First-principles data

r2SCAN+rVV10 run on monoclinic ordered Rb0.5Na1.5S in C2/m, No. 12 finished: formation enthalpy = -1.21 eV per atom
WC run on Lu5Se4P in I4/mmm (remark: doubtful: it includes the strain energy of another functional's geometry) finished: formation enthalpy = -1.69 eV per atom
r2SCAN run on NaGeSbO5 in Pna21 finished: formation enthalpy = -1.78 eV per atom
r2SCAN run on LuBiS3 in R3c finished: formation enthalpy = -1.35 eV per atom
r2SCAN run on cubic La4RuZn in F-43m, No. 216 finished: formation enthalpy = -0.27 eV per atom
r2SCAN run on Hf7B4C4 in Immm finished: formation enthalpy = -0.99 eV per atom
HSE06 run on monoclinic CoAgCu4 in C2/m, No. 12, superlattice with a 2 + 2 repeat (remark: doubtful: it includes the strain energy of another functional's geometry) finished: formation enthalpy = 0.12 eV per atom
r2SCAN run on tetragonal Tl2YbP4O12 in I-4, No. 82 finished: formation enthalpy = -2.32 eV per atom
SCAN run on triclinic NaPbLaSn(P2S6)2 in P1, No. 1 finished: formation enthalpy = -0.80 eV per atom
LAK run on tetragonal CaIr2SiGe in I4mm, No. 107 finished: formation enthalpy = -0.86 eV per atom
r2SCAN run on trigonal BaSr2Ca4 in P3m1, No. 156 finished: formation enthalpy = 0.01 eV per atom
r2SCAN+rVV10 run on rhombohedral NaSr2InCl6 in R3, No. 146 finished: formation enthalpy = -2.31 eV per atom
PBEsol run on B11 TiAu in P4/nmm, No. 129 finished: formation enthalpy = -0.47 eV per atom
r2SCAN run on hexagonal Ca3SiO5 in P6_3mc, No. 186 finished: formation enthalpy = -3.27 eV per atom; vs experiment: Ca3SiO5 (phase not stated): formation enthalpy = -688.1 kcal/mol (single crystal, 298 K)
PET-OMAD-S (machine-learned potential) run on monoclinic Hf3Zr2N4 in C2/m, No. 12 finished: formation enthalpy = -1.80 eV per atom
r2SCAN run on Zr2Ru5Ga2 in Cmcm finished: formation enthalpy = -0.47 eV per atom
r2SCAN run on monoclinic Li2Ba2In in C2/c, No. 15 finished: formation enthalpy = -0.27 eV per atom
r2SCAN run on TlGe3TaO9 in P-6c2 finished: formation enthalpy = -2.05 eV per atom
r2SCAN run on triclinic Ca4P6O19 in P-1, No. 2 finished: formation enthalpy = -2.83 eV per atom
r2SCAN+rVV10 run on hexagonal ordered Mg0.25Zn0.75 in P6_3/mmc, No. 194 finished: formation enthalpy = -0.05 eV per atom
r2SCAN run on hexagonal EuYSi4N7 in P6_3mc, No. 186 finished: formation enthalpy = -1.46 eV per atom
PBEsol run on cubic Cs2TlAlCl6 in Fm-3m, No. 225 finished: formation enthalpy = -1.70 eV per atom
r2SCAN run on rhombohedral Zn3BeSe4 in R3m, No. 160 finished: formation enthalpy = -0.84 eV per atom
r2SCAN run on rhombohedral Sr3TcN3 in R-3, No. 148 finished: formation enthalpy = -0.85 eV per atom